Simulation summary

When Au6Pd2Hf (C2/m) is calculated with r2SCAN, the states at Fermi level with spin-orbit coupling is 0.32 per eV per atom.

When Mn5Ir (C2/m) is calculated with r2SCAN, the states at the Fermi level per eV per atom of its element (Mn 3d) is 0.49 and the states at the Fermi level per eV per atom of its element (Ir 5d) is 0.22.

When MoO2Cl2 (Pmm2) is calculated with r2SCAN+rVV10, the mean electron effective mass is 3.50 m_e.

When AlRu3Co4 (Cm) (keeping the Co4Cu3Al lattice) is calculated with LDA, the density of states within about 0.2 eV of the Fermi level is 1.236 states/eV per atom, the spin polarisation near the Fermi level is -7.73 % and the largest spin moment on one atom is 0.963 μB.

When the (100) surface plane of Ti3Zr2Pb5O15 (Pmm2) (outermost layer Zr2Ti3O10, subsurface Pb5O5, from the bulk band edges) is calculated with HSE06, the surface ionization energy is 5.9 eV.

When Pd2YSi2 (I4/mmm) is calculated with r2SCAN, the mean phonon frequency (Y) is 130 cm-1, the mean phonon frequency (Pd) is 129 cm-1 and the mean phonon frequency (Si) is 299 cm-1.

We ran HSE06 on Zr migration by the vacancy mechanism in HfO2 (monoclinic, on Hf's site, paired with a vacancy of Hf, charge -4) (remark: this method missed its lab check) and found that its migration barrier (along [0 0 1]) is 3.23 eV.

We ran r2SCAN on BaSrNi2P2 (P-3m1) and found that its interband ε2 (0.5 eV) is 8.6, its interband ε2 (0.75 eV) is 30, its interband ε2 (1 eV) is 15, its interband ε2 (1.25 eV) is 7.1, its interband ε2 (1.5 eV) is 7.6 and its interband ε2 (2 eV) is 8.5.

We ran MACE-MPA-0 (machine-learned potential) on Ga3NiRh2 (P4/mmm) and found that its lowest optical phonon at the zone centre (negative if imaginary) is 76.48 cm⁻¹.

We ran SevenNet-0 (machine-learned potential) on GaAu2BaGe (I-4m2) (-1.5% biaxial strain parallel to (110)) and found that its energy relative to the unstrained cell is 2.011 meV/atom and its mean in-plane stress, positive in tension is -0.896 GPa.

We ran r2SCAN on BeNiLiSi (F-43m) and found that its phonon-limited resistivity at 300 K along the best direction in r2SCAN is 8.22 μΩ cm, its ratio of the highest to the lowest resistivity by direction in r2SCAN is 1.00, its phonon-limited resistivity at 77 K by Ziman's formula in r2SCAN is 0.69 μΩ cm, its rise of the phonon-limited resistivity with temperature at 300 K in r2SCAN is 0.422 % per K, its Drude lifetime of the electrons at 300 K in r2SCAN is 11.5 fs and its plasma energy in r2SCAN is 7.20 eV.

We ran r2SCAN on the (011) surface plane of FeMn2C (P21/c) and found that its surface energy is 2.0 J/m2.